Computed values

compound & symmetry & theory & remark & result \\
\hline
RbPaSe3 & R-3m & r2SCAN+rVV10 & - & volume of the unit cell (hexagonal axes, 45 atoms) 1556 Å³ \\
monoclinic As2S3 (arsenic trisulfide) & No. 11 & DFT-LDA & - & volume of the unit cell (10 atoms) 208.8 Å³; volume per atom 20.88 Å³ \\
orthorhombic FeOCl (iron oxychloride) & No. 59 & PBE+D3 & D3 may have made this false & volume of the unit cell 97.92 Å³; number of atoms in the cell 6; volume per atom 16.32 Å³ \\
HfNb4Sb4 & I4/m & DFT (PBEsol) & - & volume of the unit cell (Z = 2) 379.8 Å³ \\
tetragonal Sr2Pd3Bi4 & No. 139 & r2SCAN meta-GGA & - & volume of the unit cell 969.8 Å³; number of atoms in the cell 36 \\
hexagonal CeB2 & No. 191 & DFT (PBE) & - & volume of the unit cell 36.99 Å³; number of formula units Z 1 \\
monoclinic Pm2Bi4O9 & No. 12 & r2SCAN meta-GGA & - & volume of the unit cell (30 atoms) 503.1 Å³; volume per atom 16.77 Å³ \\
orthorhombic Y6Fe3Ni & No. 38 & r2SCAN meta-GGA & - & volume of the unit cell (20 atoms) 471.2 Å³ \\
RuAg4 & R-3m & r2SCAN+rVV10 & - & volume of the unit cell (hexagonal axes, Z = 3) 242.9 Å³ \\
tetragonal La3Ta2P2N4 & No. 139 & r2SCAN meta-GGA & - & volume of the unit cell 381.7 Å³; number of atoms in the cell 22 \\
cubic K2NaNF6 & No. 225 & HSE06 hybrid DFT & - & volume of the unit cell 530.9 Å³; number of atoms in the cell 40 \\
rhombohedral Ba3In4O9 & No. 146 & r2SCAN meta-GGA & - & volume of the unit cell (hexagonal axes) 740.6 Å³; number of atoms in the cell 48 \\
Cu4In3Sn & Pmm2 & DFT (PBE) & - & volume of the unit cell 147.0 Å³; number of atoms in the cell 8 \\
Dy2O3 & Pnma & r2SCAN meta-GGA & - & volume of the unit cell 253.8 Å³; number of atoms in the cell 20; volume per atom 12.69 Å³ \\
rhombohedral PbSiGe2 & No. 160 & SevenNet-l3i5 (machine-learned potential) & - & volume of the unit cell (hexagonal axes) 326.2 Å³; number of atoms in the cell 12 \\
orthorhombic Sr2ZnAs2 & No. 59 & r2SCAN meta-GGA & - & volume of the unit cell (10 atoms) 271.3 Å³; volume per atom 27.13 Å³ \\